DFT (r2SCAN) predicts that orthorhombic Ti2ZrSb3 (Pmc2_1, #26) has a sizes of spin moments (with spin-orbit coupling, Zr) of 0.27 μB, a sizes of spin moments (with spin-orbit coupling, Ti) of 0.88 μB and a net spin moment (with spin-orbit coupling) of 2.73 μB per formula unit.
DFT (r2SCAN) predicts that rhombohedral V4Cu3Te8 (R3m, #160) has a sizes of spin moments (with spin-orbit coupling, Te) of 0.10 μB and a net spin moment (with spin-orbit coupling) of 8.12 μB per formula unit.
r2SCAN+U predicts that monoclinic NpPaMnO6 (C2/c, #15) has a sizes of spin moments (with spin-orbit coupling, Mn) of 4.24 μB, a sizes of spin moments (with spin-orbit coupling, Np) of 1.68 μB and a net spin moment (with spin-orbit coupling) of 6.86 μB per formula unit.
DFT (r2SCAN) predicts that cubic Ra2PtCmO6 (Fm-3m, #225) has a sizes of spin moments (with spin-orbit coupling, Pt) of 0.13 μB, a sizes of spin moments (with spin-orbit coupling, Cm) of 5.79 μB and a net spin moment (with spin-orbit coupling) of 5.94 μB per formula unit.
r2SCAN+rVV10 gives monoclinic ZrPaI4 (Cm, #8) a sizes of spin moments (with spin-orbit coupling, Pa) of 0.84 μB.
DFT (r2SCAN) gives monoclinic ULi2S3 (C2/m, #12) a sizes of spin moments (with spin-orbit coupling, U) of 1.77 μB and a net spin moment (with spin-orbit coupling) of 1.88 μB per formula unit.
r2SCAN+U gives rhombohedral PtNiBi2O6 (R3, #146) a sizes of spin moments (with spin-orbit coupling, Ni) of 1.67 μB.
r2SCAN+U predicts that trigonal USrRbBr6 (P-31c, #163) has a sizes of spin moments (with spin-orbit coupling, U) of 2.68 μB and a net spin moment (with spin-orbit coupling) of 2.90 μB per formula unit.
r2SCAN+U gives monoclinic Co2Te3O8 (C2/c, #15) a sizes of spin moments (with spin-orbit coupling, Co) of 2.59 μB.
r2SCAN+U predicts that orthorhombic UPO5H (Cmce, #64) has a sizes of spin moments (with spin-orbit coupling, U) of 1.60 μB.
DFT (r2SCAN) gives rhombohedral ReY6O12 (R-3, #148) a sizes of spin moments (with spin-orbit coupling, Re) of 0.41 μB and a net spin moment (with spin-orbit coupling) of 0.89 μB per formula unit.
DFT (r2SCAN) predicts that monoclinic Pt5Rh5Ru2 (C2/m, #12) has a sizes of spin moments (with spin-orbit coupling, Ru) of 0.74 μB.
DFT (r2SCAN) gives ScWFe4 (F-43m) a sizes of spin moments (with spin-orbit coupling, Sc) of 0.33 μB, a sizes of spin moments (with spin-orbit coupling, W) of 0.69 μB, a sizes of spin moments (with spin-orbit coupling, Fe) of 2.44 μB and a net spin moment (with spin-orbit coupling) of 7.95 μB per formula unit.
DFT (r2SCAN) predicts that tetragonal Au2CoSc3 (P4/mmm, #123) has a sizes of spin moments (with spin-orbit coupling, Co) of 1.50 μB.
r2SCAN+rVV10 gives hexagonal PaHCl2 (P6_3/mmc, #194) a sizes of spin moments (with spin-orbit coupling, Pa) of 1.08 μB and a net spin moment (with spin-orbit coupling) of 1.94 μB per formula unit.
r2SCAN+rVV10 gives orthorhombic HgGdKS3 (Cmcm, #63) a sizes of spin moments (with spin-orbit coupling, Gd) of 6.94 μB.
DFT (r2SCAN) gives cubic UB3H12 (Fm-3c, #226) a sizes of spin moments (with spin-orbit coupling, U) of 2.31 μB and a net spin moment (with spin-orbit coupling) of 2.91 μB per formula unit.
DFT (r2SCAN) predicts that triclinic EuNpO4(OH)·H2O (P-1, #2) has a sizes of spin moments (with spin-orbit coupling, Eu) of 6.03 μB and a net spin moment (with spin-orbit coupling) of 6.29 μB per formula unit.
DFT (r2SCAN) predicts that rhombohedral NpZnMg2O6 (R3, #146) has a sizes of spin moments (with spin-orbit coupling, Np) of 0.96 μB and a net spin moment (with spin-orbit coupling) of 0.95 μB per formula unit.
DFT (r2SCAN) predicts that tetragonal CoLa2RaS5 (I4/mcm, #140) has a sizes of spin moments (with spin-orbit coupling, Co) of 2.28 μB.
DFT (r2SCAN) predicts that hexagonal TiHfSc (P-6m2, #187) has a sizes of spin moments (with spin-orbit coupling, Ti) of 0.60 μB and a net spin moment (with spin-orbit coupling) of 0.58 μB per formula unit.
r2SCAN+rVV10 predicts that monoclinic Cm2BrCl5 (Pm, #6) has a sizes of spin moments (with spin-orbit coupling, Cm) of 6.59 μB.
r2SCAN+rVV10 predicts that rhombohedral GdSbTe3 (R3m, #160) has a sizes of spin moments (with spin-orbit coupling, Gd) of 7.01 μB.
r2SCAN+rVV10 gives Li2Pu2Br7 (P-1) a sizes of spin moments (with spin-orbit coupling, Pu) of 5.01 μB and a net spin moment (with spin-orbit coupling) of 10.72 μB per formula unit.
r2SCAN+U predicts that triclinic NiBiLaBaO6 (P1, #1) has a sizes of spin moments (with spin-orbit coupling, Ni) of 1.67 μB.
DFT (r2SCAN) gives W2Fe3Si (P63/mmc) a sizes of spin moments (with spin-orbit coupling, Fe) of 2.45 μB and a net spin moment (with spin-orbit coupling) of 7.37 μB per formula unit.
DFT (r2SCAN) predicts that orthorhombic Cm2O2(CO3) (Cmcm, #63) has a sizes of spin moments (with spin-orbit coupling, Cm) of 6.24 μB.
r2SCAN+U+rVV10 predicts that monoclinic MnIBr (P2_1/c, #14) has a sizes of spin moments (with spin-orbit coupling, Mn) of 4.56 μB.
DFT (r2SCAN) gives monoclinic PuTl2KF6 (C2/m, #12) a sizes of spin moments (with spin-orbit coupling, Pu) of 4.16 μB and a net spin moment (with spin-orbit coupling) of 4.83 μB per formula unit.
r2SCAN+U gives monoclinic MgTiWP3O12 (Cc, #9) a sizes of spin moments (with spin-orbit coupling, Ti) of 0.70 μB, a sizes of spin moments (with spin-orbit coupling, W) of 0.89 μB and a net spin moment (with spin-orbit coupling) of 0.96 μB per formula unit.
DFT (r2SCAN) gives K3NaHg2F9 (P-3m1) a sizes of spin moments (with spin-orbit coupling, Hg) of 0.18 μB and a net spin moment (with spin-orbit coupling) of 0.97 μB per formula unit.
DFT (r2SCAN) predicts that cubic RuNaFr2F6 (Fm-3m, #225) has a sizes of spin moments (with spin-orbit coupling, Ru) of 0.64 μB and a net spin moment (with spin-orbit coupling) of 0.99 μB per formula unit.